Simulation summary

Ca2MgAgN (space group P4/mmm) by r2SCAN => DOS(E_F) 0.44 per eV per atom
IrNiFe14 (space group Cmmm, #65) by r2SCAN => DOS(E_F) 0.48 per eV per atom
IrFe4Nb (space group F-43m, #216) by r2SCAN => DOS(E_F) 0.98 per eV per atom
Pt3Sb2 (space group Ibam, #72) by r2SCAN => DOS(E_F) 0.25 per eV per atom
AlNiFe2 (space group P4/mmm, #123) by r2SCAN => DOS(E_F) 0.71 per eV per atom
Y2Ag3Si (space group Fmmm) by r2SCAN => DOS(E_F) 0.57 per eV per atom
CeRh3 (space group Pm-3m) by r2SCAN => DOS(E_F) 0.78 per eV per atom
GaZnCuMn (space group Pmmm, #47) by r2SCAN => DOS(E_F) 0.26 per eV per atom
Ti3ScSr4O12 (space group Im-3m, #229) by r2SCAN => DOS(E_F) 0.28 per eV per atom
Mn2CuAl (space group P4mm) by r2SCAN => DOS(E_F) 0.41 per eV per atom
ZnPtSc (space group Cmcm, #63) by r2SCAN => DOS(E_F) 0.44 per eV per atom
Rh6FeB3 (space group Cm, #8) by r2SCAN => DOS(E_F) 0.68 per eV per atom